First-principles data

With SevenNet-0 (machine-learned potential), we obtain for Sr4CoAu (P4/mmm, #123) a conventional cell volume (6 atoms) of 219.9 Å³.
Calculations on Hf2BeAl3 (R-3m) with r2SCAN yield a conventional cell volume (hexagonal axes) of 288.5 Å³ and a number of formula units Z of 3.
Calculations on Cr3Si-type trimolybdenum silicide with r2SCAN+rVV10 yield a conventional cell volume (Z = 2) of 115.8 Å³.
Calculations on CsCl-type RuGa with B3LYP yield a conventional cell volume (Z = 1) of 28.04 Å³.
With SevenNet-l3i5 (machine-learned potential), we obtain for A15 V3Pt (Pm-3n, #223) a conventional cell volume (8 atoms) of 111.7 Å³.
Calculations on Eu2SiN2O2 (P-3m1, #164) with PBEsol yield a conventional cell volume of 109.5 Å³ and a number of formula units Z of 1.
With r2SCAN, we obtain for Sc4BiSe3 (Pmmm, #47) a conventional cell volume (8 atoms) of 176.9 Å³.
Calculations on Ta2NbN3 (P-6m2, #187) with LDA yield a conventional cell volume (Z = 1) of 62.42 Å³.
Calculations on Zr2SiGeO8 (I-4) with rigid-ion Morse (force field) yield a conventional cell volume (24 atoms) of 246.0 Å³.
With SevenNet-0 (machine-learned potential), we obtain for AuIn2Bi (R3m, #160) a conventional cell volume (hexagonal axes) of 330.6 Å³ and a number of atoms in the cell of 12.
Calculations on hcp zinc metal with LDA yield a conventional cell volume of 27.24 Å³ and a number of atoms in the cell of 2.
Calculations on AlIn3P4 (P-43m) with PET-OMat-S (machine-learned potential) yield a conventional cell volume of 198.8 Å³, a number of formula units Z of 1 and a volume per atom of 24.86 Å³.
Calculations on Mg2Sc2Cu3 (R-3m, #166) with PBEsol yield a conventional cell volume (hexagonal axes) of 365.2 Å³, a number of formula units Z of 3 and a volume per atom of 17.39 Å³.
Calculations on Ga2GeSe (I-42d, #122) with r2SCAN+rVV10 yield a conventional cell volume (16 atoms) of 375.2 Å³ and a volume per atom of 23.45 Å³.
With r2SCAN+rVV10, we obtain for MgSnBi2 (I-42d, #122) a conventional cell volume (Z = 4) of 593.9 Å³.
With TM, we obtain for CaMgYWO6 (Cm) a conventional cell volume of 251.2 Å³, a number of formula units Z of 2 and a volume per atom of 12.56 Å³.
Calculations on LaEu3Fe4C4 (I4mm) with MACE-MPA-0 (machine-learned potential) (remark: doubtful: it relaxed to a cell whose proportions differ from the given one's by over 8%) yield a conventional cell volume of 413.8 Å³, a number of atoms in the cell of 24 and a volume per atom of 17.24 Å³.
With PET-OMat-S (machine-learned potential), we obtain for CdAlCrS4 (Imma, #74) a conventional cell volume (28 atoms) of 552.1 Å³.
Calculations on GaAl3P3Sb (Amm2, #38) with HISS yield a conventional cell volume of 355.8 Å³ and a number of formula units Z of 2.
With PBEsol, we obtain for CsSnH (P21/m, #11) a conventional cell volume of 193.8 Å³, a number of atoms in the cell of 6 and a volume per atom of 32.30 Å³.
With PBEsol, we obtain for ZnMoN2 (P63/mmc, #194) a conventional cell volume (8 atoms) of 77.17 Å³.
With PBEsol, we obtain for BAlIn2N3P (Amm2, #38) a conventional cell volume of 211.9 Å³, a number of atoms in the cell of 16 and a volume per atom of 13.24 Å³.
Calculations on Ca2Os2SiGeC (Cm, #8) with r2SCAN yield a conventional cell volume of 248.9 Å³ and a number of atoms in the cell of 14.
With MACE-MPA-0 (machine-learned potential), we obtain for ScHfTaO6 (P42nm, #102) a conventional cell volume (Z = 2) of 222.8 Å³.
Calculations on Sr3Cu2Sc2O5S2 (I4/mmm, #139) with RPBE yield a conventional cell volume of 454.2 Å³, a number of formula units Z of 2 and a volume per atom of 16.22 Å³.
With PBEsol, we obtain for Hf2As (I4/mmm, #139) a conventional cell volume (Z = 4) of 224.7 Å³.
With SevenNet-l3i5+D3(BJ) (machine-learned potential), we obtain for Rb2KAsCl3F3 (Fmm2, #42) a conventional cell volume of 1004 Å³ and a number of formula units Z of 4.
With LDA, we obtain for zinc-blende BP (F-43m) a conventional cell volume of 91.04 Å³, a number of formula units Z of 4 and a volume per atom of 11.38 Å³.
With r2SCAN, we obtain for RhCuAl6 (Fm-3m, #225) a conventional cell volume (Z = 4) of 462.5 Å³.
Calculations on MnCrO3(OH) (P21, #4) with r2SCAN+U yield a conventional cell volume (Z = 2) of 117.5 Å³ and a volume per atom of 8.390 Å³.
With r2SCAN+rVV10, we obtain for WMoSe4 (P-6m2, #187) a conventional cell volume of 124.0 Å³ and a number of formula units Z of 1.
With r2SCAN+U+rVV10, we obtain for CdMnBr4 (R-3m, #166) a conventional cell volume (hexagonal axes, Z = 3) of 501.5 Å³.